According to AM05, tetragonal MgLa2TlN (magnesium lanthanum thallium nitride) (space group P4/mmm) has a formation energy of -0.8 eV per atom.

According to r²SCAN+U, monoclinic CuHgZnF6 (copper mercury zinc fluoride) (space group C2/c) has a calculated direct band gap of 2.43 eV and a calculated SOC-corrected band gap of 2.37 eV.

According to WC, cubic PdNi3S4 (palladium nickel sulfide) (space group P-43m) (remark: doubtful: it includes the strain energy of another functional's geometry) has a formation energy of -0.2 eV per atom.

At the r2SCAN level, Ba2CaOsO6 (space group Fm-3m) shows an unscreened Drude plasma frequency ħω_p of 1.50 eV, an energy of the lowest-lying plasmon of 0.80 eV, a width of the transparency window above the plasmon of 1.67 eV, an opaque-surface solar absorptance α_sol of 81 %, a fraction of daylight transmitted by a 10-nm-thick film of 88 % and a ⟨ε_2^inter⟩ (800–2500 nm) of 0.19.

At the HSE06 level, Y on Ge's site next to a vacancy of O in α-quartz GeO2 (space group P3121) (remark: a lower state of Y_Ge–v_O(+2) may be missing; Y_Ge can rearrange into a lower defect) shows a binding energy for (Y_Ge–V_O)•• from Y_Ge× + V_O•• (energy cost of separating the pair) of 1.86 eV.

At the r²SCAN+rVV10 level, the Tl(0001)/TaC(001) interface shows a work of separation of 0.96 J/m2, a work of adhesion (capped at twice the metal surface energy) of 0.94 J/m2, a contact angle (CA) of 0 degrees and an interlayer distance at the interface of 2.79 Å.

According to r2SCAN, orthorhombic AgGeNO (space group Pmmn) has a lowest ω_opt(Γ) (< 0 if imaginary) of 39.79 cm-1.

At the r2SCAN level, orthorhombic Ti-Cr-Ru compound Ti5CrRu6 (space group Immm) shows a density of states at the Fermi level of 0.35 per eV per atom.